First-principles data

1. MgAs2O4 (P42/mbc), at 300 K: r²SCAN lattice thermal conductivity (a) 5.0 W/(m K), lattice thermal conductivity (b) 5.0 W/(m K), lattice thermal conductivity (c) 11 W/(m K)
2. Cu2ZnSiSe2S2 (C2), at 600 K: r²SCAN lattice thermal conductivity 2.6 W/(m K), isotopically pure lattice thermal conductivity 2.6 W/(m K), lattice thermal conductivity in 100 nm grains 1.5 W/(m K), lattice thermal diffusivity 1.2 mm²/s, isochoric heat capacity 2.08 MJ/(m³ K), heat capacity weighted anharmonic linewidth percent of frequency 5.9
3. scandium dioxide (ScO$_2$) (C2/m, No. 12), for T = 300 K: r²SCAN lattice thermal conductivity 24 W/(m K), isotopically pure lattice thermal conductivity 24 W/(m K), lattice thermal conductivity in 100 nm grains 17 W/(m K), lattice thermal diffusivity 8.4 mm²/s, isochoric heat capacity 2.89 MJ/(m³ K), heat capacity weighted anharmonic linewidth percent of frequency 0.84
4. TaAgCaS$_4$ (Cmcm, No. 63), for T = 300 K: r2SCAN+rVV10 lattice thermal conductivity (a) 0.79 W/(m K), lattice thermal conductivity (b) 0.72 W/(m K), lattice thermal conductivity (c) 1.4 W/(m K)
5. β-molybdenum diboride, for T = 600 K: r²SCAN (remark: metallic, and in good metals electrons carry most of the heat; by r2SCAN, their part is 74 W/(m K) at 300 K; the lattice part leaves out scattering by electrons, so may be too high) lattice thermal conductivity (a) 35 W/(m K), lattice thermal conductivity (b) 35 W/(m K), lattice thermal conductivity (c) 28 W/(m K)
6. CrMnF$_5$ (C2/c, No. 15), for T = 300 K: r2SCAN+U lattice thermal conductivity (a) 2.6 W/(m K), lattice thermal conductivity (b) 1.3 W/(m K), lattice thermal conductivity (c) 2.1 W/(m K)
7. CsPaOS2 (P21/m), at 300 K: r2SCAN+rVV10 lattice thermal conductivity 1.1 W/(m K), isotopically pure lattice thermal conductivity 1.1 W/(m K), lattice thermal conductivity in 100 nm grains 0.93 W/(m K), lattice thermal diffusivity 0.85 mm²/s, isochoric heat capacity 1.27 MJ/(m³ K), heat capacity weighted anharmonic linewidth percent of frequency 3.9
8. Ba2Ca2P2O (I4/mmm), at 600 K: r2SCAN+rVV10 lattice thermal conductivity 2.2 W/(m K), isotopically pure lattice thermal conductivity 2.2 W/(m K), lattice thermal conductivity in 100 nm grains 1.6 W/(m K), lattice thermal diffusivity 1.4 mm²/s, isochoric heat capacity 1.60 MJ/(m³ K), heat capacity weighted anharmonic linewidth percent of frequency 4.9
9. CAS2 (CaAl$_2$Si$_2$O$_8$) (P-3c1, No. 165), for T = 300 K: r²SCAN lattice thermal conductivity (a) 11 W/(m K), lattice thermal conductivity (b) 11 W/(m K), lattice thermal conductivity (c) 6.4 W/(m K) [lab value: CaAl2Si2O8 (anorthite, P-1): thermal conductivity = 1.68 W/(m K) (295 K), thermal conductivity = 1.68 W/(m K) (average over directions)]
10. InFeCu$_2$S$_4$ (I-42m, No. 121), for T = 300 K: r²SCAN lattice thermal conductivity 10 W/(m K), isotopically pure lattice thermal conductivity 10 W/(m K), lattice thermal conductivity in 100 nm grains 3.9 W/(m K), lattice thermal diffusivity 5.4 mm²/s, isochoric heat capacity 1.92 MJ/(m³ K), heat capacity weighted anharmonic linewidth percent of frequency 2.0
11. magnesium dititanate (MgTi$_2$O$_5$) (Cmcm, No. 63), for T = 300 K: r²SCAN lattice thermal conductivity 4.3 W/(m K), isotopically pure lattice thermal conductivity 4.3 W/(m K), lattice thermal conductivity in 100 nm grains 3.6 W/(m K), lattice thermal diffusivity 1.9 mm²/s, isochoric heat capacity 2.31 MJ/(m³ K), heat capacity weighted anharmonic linewidth percent of frequency 3.2
12. CuY$_3$SiSe$_7$ (P6$_3$, No. 173), for T = 300 K: r²SCAN lattice thermal conductivity (a) 1.4 W/(m K), lattice thermal conductivity (b) 1.4 W/(m K), lattice thermal conductivity (c) 1.4 W/(m K)
13. MnGa2O4 (I-4), at 600 K: r2SCAN+U lattice thermal conductivity (a) 5.9 W/(m K), lattice thermal conductivity (b) 5.9 W/(m K), lattice thermal conductivity (c) 8.1 W/(m K)
14. CrAgF$_6$ (P-1, No. 2), for T = 300 K: r2SCAN+U lattice thermal conductivity (a) 3.5 W/(m K), lattice thermal conductivity (b) 2.5 W/(m K), lattice thermal conductivity (c) 4.1 W/(m K)
15. barium thioaluminate (BaAl$_2$S$_4$) (Cccm, No. 66), for T = 600 K: r2SCAN+rVV10 lattice thermal conductivity 2.4 W/(m K), isotopically pure lattice thermal conductivity 2.5 W/(m K), lattice thermal conductivity in 100 nm grains 2.0 W/(m K), lattice thermal diffusivity 1.5 mm²/s, isochoric heat capacity 1.58 MJ/(m³ K), heat capacity weighted anharmonic linewidth percent of frequency 3.0
16. SnCdCu$_2$Te$_3$S (Cm, No. 8), for T = 300 K: r2SCAN+rVV10 lattice thermal conductivity (a) 4.4 W/(m K), lattice thermal conductivity (b) 4.1 W/(m K), lattice thermal conductivity (c) 3.7 W/(m K)